{"formula": "VAuAl(1 0 0) surface", "sg": "P4/nmm", "case": "top layer VAuAl, then VAuAl", "xc": "r²SCAN", "surface energy σ [J/m^2]": 1.76}
{"formula": "A15 Zr3Au(1 1 0) surface", "xc": "r2SCAN+rVV10", "surface energy σ [J/m^2]": 2.23}
{"formula": "NdCo9Si4", "sg": "I4/mcm", "case": "(101) surface", "xc": "r²SCAN", "surface energy σ [J/m^2]": 2.25}
{"formula": "CdAlAsSe(11-20) surface", "sg": "R3m", "case": "top layer CdAlAsSe, then CdAlAsSe", "xc": "r2SCAN+rVV10", "surface energy σ [J/m^2]": 0.66}
{"formula": "LiMn3AlO8(11-23) surface", "sg": "R-3m", "xc": "r²SCAN", "surface energy σ [J/m^2]": 1.44}
{"formula": "monoclinic hafnium oxide(1 1 -1) surface", "xc": "r²SCAN", "surface energy σ [J/m^2]": 1.26}
{"formula": "IrCu3(0 1 1) surface", "sg": "Pnma", "xc": "r²SCAN", "surface energy σ [J/m^2]": 2.02}
{"formula": "silver antimony sulfide(1 0 0) surface", "sg": "Pnma", "case": "15.4 Å slab", "xc": "PET-OMAD-S (machine-learned potential)", "surface energy σ [J/m^2]": 0.33}
{"formula": "Sb7P", "sg": "R3m", "case": "(0001) surface", "xc": "r2SCAN+D4", "surface energy σ [J/m^2]": 0.24}
{"formula": "CsRh2As2(0 0 1) surface", "sg": "I4/mmm", "xc": "r²SCAN", "surface energy σ [J/m^2]": 0.32}
{"formula": "Ruddlesden-Popper Sr2MnO4(1 0 0) surface", "case": "top layer Sr2MnO4, then Sr2MnO4", "xc": "r2SCAN+U", "surface energy σ [J/m^2]": 1.35}
{"formula": "ZnInGeAs3(1 1 0) surface", "sg": "I-42d", "xc": "r2SCAN+rVV10", "surface energy σ [J/m^2]": 0.76}